DFT results

Formula & Symmetry & System & Theory & Remark & Result \\
\hline
zinc selenide & - & Al substitutional on Zn complexed with H at an interstitial site & HSE06 & - & association energy (positive = bound) for p-type limit, E_F = E_v -0.49 eV; association energy (positive = bound) for E_F = E_v + E_g/2 0.04 eV; association energy (positive = bound) for n-type limit, E_F = E_c 1.05 eV; association energy (positive = bound) for neutral pair from neutral constituents 2.27 eV \\
silicon & - & substitutional Pt impurity complexed with O at an interstitial site & HSE06 & - & association energy (positive = bound) for (Pt_{Si}–O_{i})^{•} formed from Pt_{Si}^{•} + O_{i}^{×} 0.33 eV; association energy (positive = bound) for (Pt_{Si}–O_{i})^{×} formed from Pt_{Si}^{×} + O_{i}^{×} 0.64 eV; association energy (positive = bound) for (Pt_{Si}–O_{i})′ formed from Pt_{Si}′ + O_{i}^{×} 0.56 eV \\
zinc-blende GeSi & - & Si monovacancy complexed with O at an interstitial site, ordered alloy phase & r²SCAN & v_Si–O_i(-1) can rearrange into a lower defect & association energy (positive = bound) for (V_{Si}–O_{i})′ formed from V_{Si}′ + O_{i}^{×} 1.01 eV \\
alpha-Al2O3 & R-3c & F on O's site next to Ti on Al's site & HSE06 & - & association energy (positive = bound) for p-type limit, E_F = E_v -0.52 eV; association energy (positive = bound) for E_F = E_v + E_g/2 0.06 eV; association energy (positive = bound) for n-type limit, E_F = E_c 0.83 eV; association energy (positive = bound) for neutral pair from neutral constituents 2.63 eV \\
β-silicon nitride & P63/m, hexagonal & C substitutional on N complexed with a Mg substitutional on Si & HSE06 & C_N–Mg_Si(+3) can rearrange into a lower defect; C_N–Mg_Si can rearrange into a lower defect & association energy (positive = bound) for p-type limit, E_F = E_v 1.48 eV \\
monoclinic HfO2 & P21/c & Si on Hf's site next to interstitial N & r²SCAN & the host may rearrange around Si_Hf–N_i(-3); N_i(-3) can rearrange into a lower defect; the host may rearrange around N_i(-3); N_i can rearrange into a lower defect & association energy (positive = bound) for (Si_{Hf}–N_{i})′′′ formed from Si_{Hf}^{×} + N_{i}′′′ 1.63 eV \\
gallium nitride & - & Fe substitutional on Ga complexed with F at an interstitial site & HSE06 & Fe_Ga–F_i(+1) can rearrange into a lower defect; Fe_Ga–F_i can rearrange into a lower defect; F_i can rearrange into a lower defect & association energy (positive = bound) for (Fe_{Ga}–F_{i})^{•} formed from Fe_{Ga}^{×} + F_{i}^{•} -0.14 eV \\
monoclinic zirconia & - & Hf substitutional on Zr complexed with a Sc substitutional on Zr & HSE06 & the host may rearrange around Sc_Zr(+1) & association energy (positive = bound) for Fermi level at the host's own trapped hole's level -0.03 eV \\
2H-molybdenum disulfide & P63/mmc, hexagonal & N substitutional on S complexed with a Nb substitutional on Mo & HSE06 & - & association energy (positive = bound) for p-type limit, E_F = E_v 0.31 eV; association energy (positive = bound) for E_F = E_v + E_g/2 -0.40 eV; association energy (positive = bound) for n-type limit, E_F = E_c -0.50 eV; association energy (positive = bound) for neutral pair from neutral constituents 0.31 eV \\
alpha-quartz GeO2 & P3121 & Si on Ge's site next to a vacancy of O & PBE0 & - & association energy (positive = bound) for (Si_{Ge}–V_{O})^{×} formed from Si_{Ge}^{×} + V_{O}^{×} -1.02 eV \\
wurtzite AlN & P63mc & C on N's site next to Si on Al's site & HSE06 & - & association energy (positive = bound) for E_F = E_v + E_g/2 1.24 eV; association energy (positive = bound) for n-type limit, E_F = E_c 1.12 eV; association energy (positive = bound) for neutral pair from neutral constituents 5.16 eV \\
α-quartz SiO2 & P3221 & F on O's site next to P on Si's site & PBE0 & - & association energy (positive = bound) for (F_{O}–P_{Si})^{×} formed from F_{O}′ + P_{Si}^{•} 3.05 eV \\
cubic Y2O3 & Ia-3 & Ge on Y's site next to Ge on Y's site & HSE06 & - & association energy (positive = bound) for (Ge_{Y}–Ge_{Y})^{••} formed from Ge_{Y}^{•} + Ge_{Y}^{•} 0.41 eV; association energy (positive = bound) for (Ge_{Y}–Ge_{Y})^{×} formed from Ge_{Y}′ + Ge_{Y}^{•} 1.07 eV; association energy (positive = bound) for (Ge_{Y}–Ge_{Y})′′ formed from Ge_{Y}′ + Ge_{Y}′ 0.12 eV \\
HZO & Pc, monoclinic & Si substitutional on Hf complexed with a Zr monovacancy, ordered alloy phase & HSE06 & Si_Hf–v_Zr(-4) may not be converged; Si_Hf–v_Zr can rearrange into a lower defect; some electrons of Si_Hf(-2) may be the host's own; v_Zr can rearrange into a lower defect & association energy (positive = bound) for n-type limit, E_F = E_c 0.48 eV \\
boron nitride & F-43m, cubic & Mg substitutional on B complexed with a B monovacancy & HSE06 & Mg_B–v_B(-4) may not be converged; Mg_B–v_B can rearrange into a lower defect; v_B(-3) may not be converged & association energy (positive = bound) for n-type limit, E_F = E_c -1.77 eV \\
zinc oxide & - & F substitutional on O complexed with H at an interstitial site & HSE06 & - & association energy (positive = bound) for (F_{O}–H_{i})^{×} formed from F_{O}^{•} + H_{i}^{•} + 2 e⁻ -0.29 eV \\
alpha-SnO & P4/nmm & N on O's site next to interstitial H & r²SCAN & - & association energy (positive = bound) for (N_{O}–H_{i})^{×} formed from N_{O}′ + H_{i}^{•} 0.78 eV \\
indium phosphide & - & Si substitutional on In complexed with a P monovacancy & r²SCAN & - & association energy (positive = bound) for (Si_{In}–V_{P})^{•••} formed from Si_{In}^{•} + V_{P}^{••} -0.60 eV; association energy (positive = bound) for (Si_{In}–V_{P})^{••} formed from Si_{In}^{•} + V_{P}^{•} -0.62 eV; association energy (positive = bound) for (Si_{In}–V_{P})^{•} formed from Si_{In}^{•} + V_{P}^{×} -0.04 eV; association energy (positive = bound) for (Si_{In}–V_{P})^{×} formed from Si_{In}^{•} + V_{P}′ 0.09 eV \\
β-gallium oxide & - & Zr substitutional on Ga complexed with a Zr substitutional on Ga & r²SCAN & - & association energy (positive = bound) for (Zr_{Ga}–Zr_{Ga})^{••} formed from Zr_{Ga}^{•} + Zr_{Ga}^{•} -0.24 eV \\
IGZO & P2/m, monoclinic & Li substitutional on Zn complexed with a W substitutional on In, ordered alloy phase & r²SCAN & - & association energy (positive = bound) for (Li_{Zn}–W_{In})^{•} formed from Li_{Zn}′ + W_{In}^{••} 0.73 eV; association energy (positive = bound) for (Li_{Zn}–W_{In})^{×} formed from Li_{Zn}′ + W_{In}^{•} 0.38 eV \\
Si2N2O & Cmc21 & C on N's site next to a vacancy of N & r²SCAN & C_N–v_N can rearrange into a lower defect; v_N can rearrange into a lower defect & association energy (positive = bound) for (C_{N}–V_{N})^{••} formed from C_{N}^{•} + V_{N}^{•} 0.21 eV; association energy (positive = bound) for (C_{N}–V_{N})′′ formed from C_{N}′ + V_{N}′ -0.43 eV \\
MgO & Fm-3m & Ga on Mg's site next to N on O's site & r²SCAN & - & association energy (positive = bound) for (Ga_{Mg}–N_{O})^{••} formed from Ga_{Mg}^{•} + N_{O}^{•} -0.31 eV; association energy (positive = bound) for (Ga_{Mg}–N_{O})^{•} formed from Ga_{Mg}^{•} + N_{O}^{×} 0.35 eV; association energy (positive = bound) for (Ga_{Mg}–N_{O})^{×} formed from Ga_{Mg}^{•} + N_{O}′ 1.21 eV; association energy (positive = bound) for (Ga_{Mg}–N_{O})′′ formed from Ga_{Mg}′ + N_{O}′ -0.11 eV \\
CuAu-I ordered As2GaIn & P-4m2, tetragonal & Si substitutional on In complexed with a Te substitutional on As, ordered alloy phase & HSE06 & - & association energy (positive = bound) for p-type limit, E_F = E_v -0.44 eV; association energy (positive = bound) for E_F = E_v + E_g/2 -0.44 eV; association energy (positive = bound) for n-type limit, E_F = E_c -0.44 eV; association energy (positive = bound) for neutral pair from neutral constituents -0.44 eV \\
c-indium oxide & - & C substitutional on O complexed with an O monovacancy & HSE06 & C_O–v_O(+8) may not be converged; the host may rearrange around C_O–v_O(+8); C_O(+6) may not be converged & association energy (positive = bound) for (C_{O}–V_{O})^{••••••••} formed from C_{O}^{••••••} + V_{O}^{••} -2.73 eV \\
CaF2 & Fm-3m & La on Ca's site next to interstitial H & PBE0 & the host may rearrange around La_Ca–H_i(-1) & association energy (positive = bound) for (La_{Ca}–H_{i})′ formed from La_{Ca}^{×} + H_{i}′ 0.70 eV \\
hexagonal lanthanum oxide & P-3m1, trigonal & Al substitutional on La complexed with a Sr substitutional on La & HSE06 & - & association energy (positive = bound) for (Al_{La}–Sr_{La})^{×} formed from Al_{La}^{•} + Sr_{La}′ 0.26 eV; association energy (positive = bound) for (Al_{La}–Sr_{La})′ formed from Al_{La}^{×} + Sr_{La}′ 0.14 eV \\
4H-silicon carbide & - & P substitutional on Si complexed with a Si monovacancy & r²SCAN & P_Si–v_Si can rearrange into a lower defect; v_Si can rearrange into a lower defect & association energy (positive = bound) for (P_{Si}–V_{Si})^{×} formed from P_{Si}^{•} + V_{Si}′ 0.58 eV; association energy (positive = bound) for (P_{Si}–V_{Si})′ formed from P_{Si}^{•} + V_{Si}′′ 1.23 eV; association energy (positive = bound) for (P_{Si}–V_{Si})′′ formed from P_{Si}^{•} + V_{Si}′′′ 1.61 eV \\
2H-WS2 & P63/mmc & O on S's site next to Re on W's site & HSE06 & the donor level of Re_W is probably too deep & association energy (positive = bound) for p-type limit, E_F = E_v -0.25 eV; association energy (positive = bound) for E_F = E_v + E_g/2 -0.25 eV; association energy (positive = bound) for n-type limit, E_F = E_c -0.19 eV; association energy (positive = bound) for neutral pair from neutral constituents -0.16 eV \\
gallium arsenide & - & In substitutional on Ga complexed with an In substitutional on Ga & HSE06 & - & association energy (positive = bound) for p-type limit, E_F = E_v -0.02 eV; association energy (positive = bound) for E_F = E_v + E_g/2 -0.02 eV; association energy (positive = bound) for n-type limit, E_F = E_c -0.02 eV; association energy (positive = bound) for neutral pair from neutral constituents -0.02 eV \\
diamond-cubic Ge & Fd-3m & Bi on Ge's site next to N on Ge's site & HSE06 & - & association energy (positive = bound) for (Bi_{Ge}–N_{Ge})^{×} formed from Bi_{Ge}^{•} + N_{Ge}′ 1.40 eV \\
HfSiO4 & I41/amd & B on Si's site next to B on Si's site & r²SCAN & - & association energy (positive = bound) for (B_{Si}–B_{Si})′′ formed from B_{Si}′ + B_{Si}′ -0.15 eV \\